{"compound": "wurtzite ZnS", "method": "r²SCAN", "Frohlich constant for electrons": 0.534, "electron polaron stabilization energy [meV]": 23, "polaron effective mass m*p (electron) [m0]": 0.22, "αh": 1.11, "binding energy of the hole polaron [meV]": 48, "effective mass of the hole polaron [m0]": 1.2}
{"compound": "La2Ag2O2TeS", "space_group": "P4mm", "method": "r²SCAN", "Frohlich constant for electrons": 1.21, "electron polaron stabilization energy [meV]": 44, "polaron effective mass m*p (electron) [m0]": 0.44, "αh": 1.80, "binding energy of the hole polaron [meV]": 66, "effective mass of the hole polaron [m0]": 0.88}
{"compound": "GaAl2N3", "space_group": "Cm", "method": "r²SCAN", "Frohlich constant for electrons": 0.627, "electron polaron stabilization energy [meV]": 66, "polaron effective mass m*p (electron) [m0]": 0.31, "αh": 1.79, "binding energy of the hole polaron [meV]": 191, "effective mass of the hole polaron [m0]": 3.0}
{"compound": "Sr5Sn2P6", "space_group": "Pbam", "method": "r2SCAN+rVV10 and r2SCAN", "Frohlich constant for electrons": 0.539, "electron polaron stabilization energy [meV]": 17, "polaron effective mass m*p (electron) [m0]": 0.24, "αh": 1.04, "binding energy of the hole polaron [meV]": 32}
{"compound": "Ho2O2(SO4)", "space_group": "C2/c", "method": "r²SCAN", "Frohlich constant for electrons": 3.54, "electron polaron stabilization energy [meV]": 209, "polaron effective mass m*p (electron) [m0]": 2.5, "αh": 6.47, "effective longitudinal optical phonon frequency [meV]": 56}
{"compound": "zinc blende BeSe", "method": "r²SCAN", "Frohlich constant for electrons": 0.387, "electron polaron stabilization energy [meV]": 28, "polaron effective mass m*p (electron) [m0]": 0.38, "αh": 0.504, "binding energy of the hole polaron [meV]": 36, "effective mass of the hole polaron [m0]": 0.66}
{"compound": "K2S2", "space_group": "P-62m", "method": "r2SCAN+rVV10 and r2SCAN", "Frohlich constant for electrons": 2.69, "electron polaron stabilization energy [meV]": 72, "polaron effective mass m*p (electron) [m0]": 1.1, "αh": 4.67, "binding energy of the hole polaron [meV]": 128, "effective longitudinal optical phonon frequency [meV]": 25}
{"compound": "Ag2Zn(CO3)2", "space_group": "R-3", "method": "r²SCAN", "Frohlich constant for electrons": 2.94, "electron polaron stabilization energy [meV]": 131, "polaron effective mass m*p (electron) [m0]": 1.2, "αh": 7.26, "effective longitudinal optical phonon frequency [meV]": 44}
{"compound": "Mg2Ga2Te2S3", "space_group": "P-3m1", "method": "r2SCAN+rVV10 and r2SCAN", "Frohlich constant for electrons": 0.821, "electron polaron stabilization energy [meV]": 28, "polaron effective mass m*p (electron) [m0]": 0.35, "αh": 1.08, "binding energy of the hole polaron [meV]": 37, "effective mass of the hole polaron [m0]": 0.83}
{"compound": "Pd2In2O7 pyrochlore", "method": "r²SCAN", "Frohlich constant for electrons": 2.84, "electron polaron stabilization energy [meV]": 117, "polaron effective mass m*p (electron) [m0]": 12, "αh": 1.62, "binding energy of the hole polaron [meV]": 66, "effective mass of the hole polaron [m0]": 3.2}
{"compound": "PdSiTe3", "space_group": "C2/m", "method": "r2SCAN+rVV10 and r2SCAN", "Frohlich constant for electrons": 0.067, "electron polaron stabilization energy [meV]": 1.9, "polaron effective mass m*p (electron) [m0]": 0.30, "αh": 0.133, "binding energy of the hole polaron [meV]": 3.7, "effective mass of the hole polaron [m0]": 0.99}
{"compound": "SrHgAs2O7", "space_group": "P-1", "method": "r²SCAN", "Frohlich constant for electrons": 2.31, "electron polaron stabilization energy [meV]": 100, "polaron effective mass m*p (electron) [m0]": 0.63, "αh": 7.74, "effective longitudinal optical phonon frequency [meV]": 42}